Calculated properties

calcium magnesium oxide CaMgO4 in P21/c
functional: PBEsol
conventional cell volume: 132.3 Å³
number of formula units Z: 2

copper tantalum oxide CuTaO3 in R-3c
functional: HSE06
cell volume V (hexagonal axes): 331.5 Å³
number of atoms in the cell: 30

Cs2HgS2 in Pbam
functional: LDA
unit cell volume (Z = 2): 328.8 Å³

intermetallic Ta2WMo in P4mm
functional: PET-MAD-S 1.6 (machine-learned potential)
conventional cell volume: 67.57 Å³
number of formula units Z: 1

potassium lead fluoride K2PbF6 in P-3m1
functional: HISS
unit cell volume (Z = 1): 148.4 Å³

intermetallic AuAg2CuIn in R3m
functional: r2SCAN
unit cell volume (hexagonal axes, 15 atoms): 261.5 Å³

Be2Zn3S4Se in R3m
functional: PBE
conventional cell volume (hexagonal axes): 555.1 Å³
number of atoms in the cell: 30

LaSbTe in P4/nmm
functional: r2SCAN+rVV10
unit-cell volume (Z = 2): 186.3 Å³
volume per atom: 31.05 Å³

sodium silver aluminum sulfide NaAgAl2S4 in Pc
functional: r2SCAN+rVV10
cell volume: 350.2 Å³
number of atoms in the cell: 16

MgFeIr4Ga2 in P4/mmm
functional: r2SCAN
volume of the conventional unit cell (8 atoms): 110.6 Å³

calcium nickel rhenium oxide Ca2NiReO6 in I4/m
functional: PBE+U
unit cell volume: 235.4 Å³
number of atoms in the cell: 20
volume per atom: 11.77 Å³

lanthanum gold oxide LaAuO2 in R-3m
functional: MACE-MPA-0 (machine-learned potential)
unit-cell volume (hexagonal axes, 12 atoms): 235.3 Å³

lanthanum aluminum silicide LaAlSi in P4/nmm
functional: r2SCAN
unit cell volume (Z = 2): 133.4 Å³

cesium gold arsenide Cs4Au3As in Pmm2
functional: r2SCAN
unit cell volume: 323.8 Å³
number of formula units Z: 1

intermetallic AuNi2Zn in I-4m2
functional: HSEsol
cell volume V (8 atoms): 99.97 Å³
volume per atom: 12.50 Å³

intermetallic Ti4RhCu in Cmmm
functional: PBEsol
volume of the unit cell: 178.4 Å³
number of atoms in the cell: 12